Computed values

Calculations on Ge-site Na in α-germanium(II) telluride (R3m) with DD-RSH-CAM yield a transition level above valence band (0/-1) of 0.00 eV and a transition level below conduction band (0/-1) of 0.56 eV. Calculations on RbBa2OsO5 (Immm) with DFT (r2SCAN) yield a nearest neighbours (Os–O) of 1.97 Å, a nearest neighbours (Ba–O) of 2.65 Å and a nearest neighbours (Rb–O) of 3.09 Å. In experiments on AgGaO2 (β, cristobalite structure, Pna21) at ambient pressure, the band gap is 2.18 eV. Calculations on alpha-silver gallate (at 2.5 GPa) with hybrid DFT (HSE06) yield a calculated smallest direct gap of 3.541 eV. With LAK, we obtain for Ag2Cd4InGaSe8 (Amm2) a calculated band gap of 1.1 eV. Calculations on In2Al2PAs3 (P-4m2) (+1% biaxial strain in the (110) plane) with DFT-PBEsol yield an energy relative to the unstrained cell of 1.397 meV/atom and a mean in-plane stress, positive in tension of 0.906 GPa. Calculations on rhombohedral FeF3 (R-3c) with r2SCAN+U (remark: without LO-TO splitting) yield a top optical phonon of 633 cm-1. With r2SCAN with spin–orbit coupling, we obtain for p-type conduction in ordered HgSe0.5S0.5 (I-42d) (remark: The undoped crystal's own electrons and holes change the coefficient by 10 μV/K or more up to 10¹⁹ per cm³ at 300 K, up to 10²⁰ at 600 K and up to 10²⁰ at 900 K, and the second set's often at heavier doping and lower temperature too. Those values, of which some even have their sign reversed, hang on the gap, and on giving electrons and holes the same relaxation time. r2SCAN can close a real gap. HSE06 gives these bands a gap of 0.01 eV) a highest power factor over relaxation time (300 K) of 12 ×10¹⁰ W/(m K² s), a highest power factor over relaxation time (600 K) of 34 ×10¹⁰ W/(m K² s) and a highest power factor over relaxation time (900 K) of 59 ×10¹⁰ W/(m K² s). With DFT (r2SCAN), we obtain for LuCr4Al8 (I4/mmm) a log moment slope with log volume of 1.06 and a hydrostatic bulk modulus of 97.5 GPa. With r2SCAN+rVV10, we obtain for ordered CdTe0.5Se0.5 (P3m1) a mean Bader charge (Cd) of 0.71 e, a mean Bader charge (Te) of -0.61 e and a mean Bader charge (Se) of -0.82 e. With DFT (r2SCAN), we obtain for Ba2Ni3N2 (Aea2) a shear modulus of 26 GPa and a Young's modulus of 71 GPa. With DFT-PBEsol, we obtain for Pd3AgBi (P21/m) an energy of formation of -0.2 eV/atom. Calculations on ruthenium-99 Mössbauer spectra of ScRuRhGa (Pmmm) with DFT (r2SCAN) yield an isomer shift against Ru metal (Ru) of -0.45 mm/s, a quadrupole coupling (Ru) of 0.25 mm/s, a field gradient Vzz (Ru) of 3.27 ×10²¹ V/m² and a field gradient's asymmetry (Ru) of 0.73. With r2SCAN+rVV10, we obtain for the cubic NiAl (110)/orthorhombic GeS (100) interface a shortest distance across of 2.35 Å and an interface dipole of 0.40 eV. Calculations on Na2SnTeO6 (P2_1/c) with DFT (r2SCAN) yield a mean electron mass of 0.49 m_e. With r2SCAN+rVV10 with HSE06 band edges, we obtain for cubic CaS (100) on a tetragonal BaTe3 (001) substrate a valence offset (film less substrate) of 0.673 eV and a conduction offset (film less substrate) of 2.69 eV. With DFT (r2SCAN), we obtain for Y12Pd6Al (Im-3) a states at the Fermi level of 0.78 per eV per atom.